Computed values

## A-lanthana, La vacancy next to Hf at the La position
PBE0 results
pair binding energy (Hf(La)^+ + V(La)^3- → (Hf(La)-V(La))^2-, positive = bound): 0.64 eV

## wurtzite AlN (P63mc), Be on Al's site next to Y on Al's site
HSE06 results
pair binding energy (Fermi energy at mid-gap, positive = bound): 0.17 eV
pair binding energy (Fermi energy at the conduction band edge, positive = bound): 0.17 eV
pair binding energy (neutral defects, positive = bound): 0.28 eV